Simulation summary

MACE-MPA-0 (machine-learned potential) run on Pt3HgO6 (Cmmm) finished: unit cell volume = 248.7 Å³, number of atoms in the cell = 20, volume per atom = 12.43 Å³
r2SCAN meta-GGA run on NbCo2B (P21/c) finished: unit cell volume (16 atoms) = 172.3 Å³, volume per atom = 10.77 Å³
revPBE0 run on Cu2Ge3O8 (C2/m) (remark: not the ground state) finished: unit cell volume = 271.8 Å³, number of formula units Z = 2
r2SCAN meta-GGA run on MgHf2Ga9 (P4/mmm) finished: unit cell volume = 204.2 Å³, number of formula units Z = 1